Simulation summary

Q: What does PBEsol give for tetragonal ordered Cd0.6Mg0.4Se0.2Te0.8 in I-4m2 (external pressure of 4 GPa)?
A: The lowest optical phonon frequency at Γ (imaginary shown as negative) is 19.57 1/cm.

Task: estimate the r2SCAN+rVV10 result for triclinic C12H22Br2MgN10O6 in P-1.
Answer: calculated band gap Eg 3.06 eV

Q: What does r2SCAN give for cubic YPd7 in Fm-3m?
A: The Y 4d contribution to N(EF) in states per eV per Y atom is 0.11 and the Pd 4d contribution to N(EF) in states per eV per Pd atom is 0.94.

Task: estimate the PBEsol result for monoclinic BaAg2IrF8 in P2/m (+4.5% equibiaxial strain in (100)).
Answer: magnetization M 0.08 μ_B/atom

Q: What does r2SCAN give for MgAgAl3 in P21/m (remark: metallic, and in good metals electrons carry most of the heat)?
A: The Pugh's ratio B/G is 2.21, the longitudinal sound velocity is 5.45 km s⁻¹, the transverse elastic wave velocity vt is 2.90 km s⁻¹, the Debye-averaged speed of sound is 3.24 km s⁻¹, the Debye temperature is 368 K and the κph,min is 0.91 W/m-K.

Task: estimate the r2SCAN result for RhRuO4 in Cmmm.
Answer: calculated band gap Eg 0.00 eV

Task: estimate the r2SCAN+rVV10 with HSE06 band edges result for N_Te in tetragonal ordered Mg0.4Cd0.6Te0.2S0.8 in I-4m2 (at the chemical potential limit most favorable to the defect) (remark: further charges may be stable).
Answer: E_form at the VBM (q = 0) 2.92 eV and E_form at the VBM (q = -1) 3.22 eV

Q: What does r2SCAN give for Zr2Co5AlB2 in P4/mbm?
A: The elastic modulus c11 is 356 GPa, the elastic modulus c12 is 118 GPa, the elastic modulus c13 is 144 GPa, the elastic modulus c33 is 312 GPa, the elastic modulus c44 is 139 GPa and the elastic modulus c66 is 124 GPa.

Q: What does r2SCAN give for C-type RhP3O9 in Cc?
A: The VB1–VB2 splitting is 0.01 eV.

Q: What does LDA give for cubic MoRu in Pm-3m?
A: The atomic volume is 14.2 A^3/atom.

Q: What does PBEsol give for S_O in powellite (calcium molybdenum oxide) (1 out of 16)?
A: The ΔE_sub is 3.58 eV.

Q: What does r2SCAN+rVV10 give for AuIrTe4 in P2/m?
A: The G is 33.1 GPa, the Young modulus is 79.5 GPa, the negative ratio of transverse to axial strain is 0.20, the mass per unit volume is 9.38 g cm⁻³, the hydrostatic bulk modulus is 38.4 GPa and the Ranganathan–Ostoja-Starzewski anisotropy index is 1.3.